With r²SCAN+U, we obtain for Ni1 O4 Ru1 Zn1 (Imma) a unit cell volume (28 atoms) of 302.4 Å³ and a volume per atom of 10.80 Å³.

Calculations on Au6 In1 Pd1 (Amm2) with r2SCAN yield a unit cell volume of 280.6 Å³ and a number of atoms in the cell of 16.